DFT results

Within r²SCAN+rVV10, CuIn₂Te₄ (C2/m, monoclinic) is found to have a distance to the convex hull of 87 meV per atom, a cohesive energy of the solid of 3.03 eV/atom, a density of states at the Fermi level of 0.20 per eV per atom, a γ_bare of 3.22 mJ/(mol K²), a theoretical density of 6.43 g/cc and a DFT+SOC formation energy of -0.254 eV/atom. Within r²SCAN, Mg₂Ag₇Al₂ (Imm2, orthorhombic) is found to have a distance to the convex hull of 56 meV per atom, a cohesive energy of the solid of 2.86 eV/atom, a density of states at the Fermi level of 0.21 per eV per atom, a γ_bare of 5.4 mJ/(mol K²) and a theoretical density of 7.45 g/cc. Within r²SCAN, Y₆AuZn₅ (Cmmm, orthorhombic) is found to have a distance to the convex hull of 6 meV per atom, a cohesive energy of the solid of 3.44 eV/atom, a density of states at the Fermi level of 0.76 per eV per atom, a γ_bare of 21.4 mJ/(mol K²), a theoretical density of 6.45 g/cc and a DFT+SOC formation energy of -0.484 eV/atom. Ba₃CuIn (C2/m, monoclinic) was studied in r²SCAN, where its distance to the convex hull equals 85 meV per atom, its cohesive energy of the solid equals 2.68 eV/atom, its density of states at the Fermi level equals 0.71 per eV per atom, its γ_bare equals 8.30 mJ/(mol K²) and its theoretical density equals 4.54 g/cc.